Within HSE06, cubic GaSn4S8 (No. 216) is found to have a unit cell volume (52 atoms) of 1228 Å³.